First-principles data

YPtSb(100) [F-43m] covered by BaAgSb(10-10) [P6₃/mmc]
functional: r2SCAN+rVV10
work of separation: 1.26 J/m²
shortest distance across: 2.73 Å
interface dipole: -0.27 eV

TiO₂(110) [P4₂/mnm] covered by Bi₂O₂Se(101) [I4/mmm]
functional: r2SCAN+rVV10
work of separation: 0.38 J/m²
shortest distance across: 2.68 Å
interface dipole: -0.66 eV

InGaP₂(100) [P-4m2] [zincblende (110)] covered by AlGaAs₂(100) [P-4m2] [zincblende (110)]
functional: r2SCAN+rVV10
work of separation: 1.99 J/m²
shortest distance across: 2.36 Å
interface dipole: -0.22 eV

LuPO₄(110) [I4₁/amd] covered by CoSi₂(111) [Fm-3m]
functional: r2SCAN+rVV10
remark: this method failed a lab check: work of separation
work of separation: 0.51 J/m²

Ta₃N₅(110) [Cmcm] covered by Ge₂ON₂(110) [Cmc2₁]
functional: r2SCAN+rVV10
work of separation: 1.80 J/m²
shortest distance across: 1.82 Å
interface dipole: 0.597 eV

2L-FeOCl
functional: r2SCAN+rVV10
work of separation: 0.224 J/m²
shear stiffness: 18.5 GPa/nm
gap between the layers' outermost nuclei: 2.657 Å

SnO₂(100) [P4₂/mnm] covered by Cu₃NbSe₄(110) [P-43m]
functional: r2SCAN+rVV10
work of separation: 0.767 J/m²
shortest distance across: 1.91 Å

Fm-3m Al(111) on Fm-3m Cs2TeCl6(111)
functional: r2SCAN+rVV10
remark: this method failed a lab check: work of separation
work of separation: 0.537 J/m²